DFT results

compound & symmetry & case & method & distance from Mg to its farthest first-shell neighbor [Å] & volume change [%] \\
\hline
MgO$_{5}$V$_{2}$ & Cmcm & P = 6 GPa & DFT-r2SCAN & 2.211 & -4.828 \\